{"compound": "CoV5(PO4)6", "space_group": "P1", "method": "HSE06", "computed minimum direct band gap [eV]": 0.70}
{"compound": "F7 Ti1 U1", "space_group": "P2_1", "method": "HSE06", "computed minimum direct band gap [eV]": 2.37}
{"compound": "Ba2Sn3O8", "space_group": "C2/m", "method": "HSE06", "computed minimum direct band gap [eV]": 4.40}
{"compound": "Gd1 I6 Na3", "space_group": "C2", "method": "HSE06", "computed minimum direct band gap [eV]": 4.09, "computed fundamental gap including spin–orbit effects [eV]": 3.52}